Simulation summary

At the r²SCAN level, a (111)-oriented Heusler Co2TiSn surface in Fm-3m shows a surface energy σ of 2.6 J m⁻².